We ran r²SCAN on K3ErSb2O6 [P-3m1] and found that its shortest Sb–O bond length is 1.93 angstrom, its shortest Er–O bond length is 2.23 angstrom and its shortest K–O bond length is 2.84 angstrom.

When Y10SiSb5 [No. 26] is calculated with r2SCAN+rVV10, the shortest Y–Si bond length is 2.84 angstrom and the shortest Y–Sb bond length is 2.98 angstrom.

We ran r2SCAN+rVV10 on BiRbSeS [No. 160] and found that its shortest Bi–S bond length is 2.87 angstrom, its shortest Bi–Se bond length is 2.94 angstrom and its shortest Rb–S bond length is 3.34 angstrom.

When ordered TiGa0.5Al2.5 [No. 55] is calculated with r²SCAN, the first-neighbor distance r(Al–Al) is 2.78 angstrom, the shortest Ti–Al bond length is 2.78 angstrom and the shortest Ga–Al bond length is 2.79 angstrom.